DFT results

When CaVSbO6 (P-31c) is calculated with r²SCAN, the average Bader charge of Ca is 1.68 e, the average Bader charge of V is 2.39 e, the average Bader charge of Sb is 3.07 e and the average Bader charge of O is -1.19 e.

We ran r²SCAN on Sn4PtRuCa2 (Amm2) and found that its average Bader charge of Ca is 1.38 e, its average Bader charge of Ru is -1.07 e, its average Bader charge of Pt is -1.54 e and its average Bader charge of Sn is -0.04 e.

When Al3TaTi4 (P4/mmm) is calculated with r²SCAN, the average Bader charge of Ti is 0.83 e, the average Bader charge of Ta is -1.19 e and the average Bader charge of Al is -0.71 e.

We ran r²SCAN on RbFr3Te2O8 (P-3m1) and found that its average Bader charge of Fr is 0.90 e, its average Bader charge of Rb is 0.90 e, its average Bader charge of Te is 3.10 e and its average Bader charge of O is -1.23 e.

We ran r²SCAN on TiHf6Sb2 (P-62m) and found that its average Bader charge of Hf is 0.75 e, its average Bader charge of Ti is -0.78 e and its average Bader charge of Sb is -1.85 e.

When CuPtCa2 (P2_1/m) is calculated with r²SCAN, the average Bader charge of Ca is 1.35 e, the average Bader charge of Pt is -1.87 e and the average Bader charge of Cu is -0.84 e.

When V3Ti3C (Fd-3m) is calculated with r²SCAN, the average Bader charge of Ti is 1.19 e, the average Bader charge of V is -0.47 e and the average Bader charge of C is -2.17 e.

We ran r²SCAN on CrY3Na4S8 (R-3m) and found that its average Bader charge of Na is 0.86 e, its average Bader charge of Y is 2.02 e, its average Bader charge of Cr is 1.46 e and its average Bader charge of S is -1.37 e.

When MgAl2P3O12 (Cc) is calculated with r²SCAN, the average Bader charge of Mg is 1.78 e, the average Bader charge of Al is 2.61 e, the average Bader charge of P is 3.94 e and the average Bader charge of O is -1.57 e.

When Pt3Ba (R-3m) is calculated with r²SCAN, the average Bader charge of Ba is 1.40 e and the average Bader charge of Pt is -0.47 e.

When Zn5Ni6Zr (P2/m) is calculated with r²SCAN, the average Bader charge of Zr is 1.48 e, the average Bader charge of Ni is -0.38 e and the average Bader charge of Zn is 0.17 e.

When Ga6Rh (C2/c) is calculated with r²SCAN, the average Bader charge of Rh is -0.94 e and the average Bader charge of Ga is 0.16 e.

We ran r²SCAN on Rh2Sr5 (C2/c) and found that its average Bader charge of Sr is 1.03 e and its average Bader charge of Rh is -2.58 e.

We ran r²SCAN on Ti3Pd2Al3 (Immm) and found that its average Bader charge of Ti is 0.97 e, its average Bader charge of Pd is -1.39 e and its average Bader charge of Al is -0.04 e.

We ran r²SCAN on CoPrGe3 (I4mm) and found that its average Bader charge of Pr is 1.55 e, its average Bader charge of Co is -0.45 e and its average Bader charge of Ge is -0.37 e.

We ran r²SCAN on Ru3SrO9 (P2_1/m) and found that its average Bader charge of Sr is 1.66 e, its average Bader charge of Ru is 2.20 e and its average Bader charge of O is -0.92 e.

We ran r²SCAN+U on cobalt sulfate (CoSO4) (I-4) and found that its average Bader charge of Co is 1.48 e, its average Bader charge of S is 4.10 e and its average Bader charge of O is -1.39 e.

We ran r²SCAN on CrMoZr (Imma) and found that its average Bader charge of Zr is 1.32 e, its average Bader charge of Mo is -1.05 e and its average Bader charge of Cr is -0.27 e.

When GaSc6Si2 (Immm) is calculated with r²SCAN, the average Bader charge of Sc is 1.11 e, the average Bader charge of Ga is -2.44 e and the average Bader charge of Si is -2.12 e.

When Al3Pt4PdLa2 (P-4m2) is calculated with r²SCAN, the average Bader charge of La is 1.63 e, the average Bader charge of Pd is -0.56 e, the average Bader charge of Pt is -1.99 e and the average Bader charge of Al is 1.76 e.

We ran r²SCAN on Fe5MnHf6 (Immm) and found that its average Bader charge of Hf is 1.31 e, its average Bader charge of Mn is -1.09 e and its average Bader charge of Fe is -1.35 e.

We ran r²SCAN on SnTi4C2Te (P-6m2) and found that its average Bader charge of Ti is 1.51 e, its average Bader charge of Sn is -0.87 e, its average Bader charge of C is -2.11 e and its average Bader charge of Te is -0.96 e.

When TiCuNaO3 (Pnma) is calculated with r²SCAN, the average Bader charge of Na is 0.87 e, the average Bader charge of Cu is 0.56 e, the average Bader charge of Ti is 2.30 e and the average Bader charge of O is -1.24 e.

When AuNiY2 (Amm2) is calculated with r²SCAN, the average Bader charge of Y is 1.61 e, the average Bader charge of Ni is -1.38 e and the average Bader charge of Au is -1.85 e.

We ran r²SCAN on Ga4Ru5Ta (P4/mmm) and found that its average Bader charge of Ta is 1.41 e, its average Bader charge of Ru is -0.71 e and its average Bader charge of Ga is 0.53 e.

We ran r²SCAN on CdAu3Mg2Y3 (Amm2) and found that its average Bader charge of Y is 1.69 e, its average Bader charge of Mg is 1.43 e, its average Bader charge of Au is -2.51 e and its average Bader charge of Cd is -0.42 e.

When Mn3Pt (I4/mmm) is calculated with r²SCAN, the average Bader charge of Mn is 0.56 e and the average Bader charge of Pt is -1.67 e.

We ran r²SCAN on lutetium orthovanadate (LuVO4) (P4/nbm) and found that its average Bader charge of Lu is 2.29 e, its average Bader charge of V is 2.32 e and its average Bader charge of O is -1.15 e.

We ran r²SCAN+rVV10 on ScK3P2 (Ibam) and found that its average Bader charge of K is 0.75 e, its average Bader charge of Sc is 1.65 e and its average Bader charge of P is -1.95 e.

We ran r²SCAN on Na3B5O8S (P2_1/c) and found that its average Bader charge of Na is 0.89 e, its average Bader charge of B is 2.39 e, its average Bader charge of O is -1.65 e and its average Bader charge of S is -1.45 e.

We ran r²SCAN on Co9MnTi2 (R3m) and found that its average Bader charge of Ti is 1.36 e, its average Bader charge of Mn is 0.53 e and its average Bader charge of Co is -0.36 e.

When RhKF4 (C2/c) is calculated with r²SCAN, the average Bader charge of K is 0.91 e, the average Bader charge of Rh is 1.69 e and the average Bader charge of F is -0.65 e.